Simulation summary

We ran r2SCAN on tetragonal Ta2BaLi2O7 (space group I4/mmm, no. 139) (uniaxial [110] strain of +1.5%, laterally clamped) and found that its CBM effective mass is 0.46 m0.
When Ga2AlP2Sb (space group I-4m2) is calculated with LDA, the CBM effective mass is 0.11 m0.
We ran PBE on monoclinic In2AlSc5N8 (space group P2, no. 3) (under biaxial strain of -1.5% in the (001) plane) and found that its CBM effective mass is 0.44 m0.
In the lab, In0.5Ga0.5P (partially ordered, R3m) shows an electron mass of 0.08 m_e (film, from linear shift of interface free-electron to acceptor line in GaAs/In0.5Ga0.5P heterostructure, magneto-photoluminescence). We ran r2SCAN on CuPt-ordered In0.5Ga0.5P (space group R3m, no. 160) and found that its CBM effective mass is 0.11 m0.
When 2H-SnS2 (space group P-3m1) (-3% biaxial strain in the (0001) plane, other dimensions held) is calculated with LDA (VWN), the CBM effective mass is 0.33 m0.
Measurements on unstrained ZnS (zincblende, F-43m) find an electron mass of 0.34 m_e (average mass at zone centre). We ran LDA on sphalerite (ZnS) (uniaxially strained by +1.5% along [001]) and found that its CBM effective mass is 0.17 m0.
When K3Sb (space group P63/mmc) is calculated with BLYP+D3(BJ), the CBM effective mass is 0.14 m0.
When monoclinic Sn3S2Se4 (space group Cm, no. 8) is calculated with LDA, the CBM effective mass is 0.28 m0.
When CdF2 (Fm-3m) at ambient pressure is measured, the electron mass is 0.4 m_e. When cubic CdF2 (under 12 GPa pressure) is calculated with WC, the CBM effective mass is 0.37 m0.
We ran LDA (VWN) on cubic ordered Mg0.75Zn0.25O (space group Pm-3m, no. 221) and found that its CBM effective mass is 0.28 m0.
When hexagonal Ba5As3H (space group P6_3/mcm, no. 193) (constrained to the Sr5As3H lattice) is calculated with PBEsol, the CBM effective mass is 0.20 m0.
Measurements on TaKO3 (Pm-3m) find an electron mass of 0.5 m_e (density-of-states, degenerate n-type, Schottky barrier tunnelling). When cubic TaKO3 (-3.6% biaxial strain in (001), no Poisson relaxation) is calculated with PBE, the CBM effective mass is 0.38 m0.
In experiments on SiC (zincblende, F-43m) at ambient pressure, the electron mass is 0.31 m_e. When 3C-SiC (space group F-43m) (at 6 GPa) is calculated with GLLB-SC, the CBM effective mass is 0.30 m0.
When tetragonal GeS2 (space group I-42d) is calculated with PBE (remark: doubtful), the CBM effective mass is 0.48 m0.
When tetragonal Al2GaPAs2 (space group I-4m2, no. 119) is calculated with PBEsol (remark: doubtful), the CBM effective mass is 0.33 m0.
In the lab, unstrained B (β-rhombohedral, R-3m) shows an electron mass of 4.5 m_e. When α-rhombohedral B (under biaxial strain of -3% in the (0001) plane) is calculated with vdW-DF2 (remark: doubtful), the CBM effective mass is 0.94 m0.
When tetragonal ordered Sc0.5In0.5N (space group P4/nmm, no. 129) (SL with (m, n) = (2, 2)) is calculated with LDA (remark: doubtful: the gap is so narrow that the bands may be inverted), the CBM effective mass is 0.28 m0.
When rhombohedral B2AsSb (space group R3m, no. 160) (under 8 GPa pressure) is calculated with LDA, the CBM effective mass is 0.30 m0.
We ran LDA (VWN) on hexagonal BaLiAs (space group P-6m2, no. 187) and found that its CBM effective mass is 0.12 m0.
When trigonal Zn2CaP2 (space group P-3m1, no. 164) is calculated with LDA, the CBM effective mass is 0.31 m0.
When zinc-blende SiGe (space group F-43m) (-1.5% biaxial strain in the (001) plane) is calculated with r2SCAN, the CBM effective mass is 0.26 m0.
We ran optB88-vdW on rock-salt SrS (uniaxial [111] strain of +2.4%, laterally clamped) and found that its CBM effective mass is 0.46 m0.
When cristobalite-like BPO4 (+1.5% biaxial strain in (001), no Poisson relaxation) is calculated with r2SCAN, the CBM effective mass is 0.56 m0.
We ran PBEsol on hexagonal ordered Mg0.75Zn0.25Se (space group P-6m2, no. 187) and found that its CBM effective mass is 0.16 m0.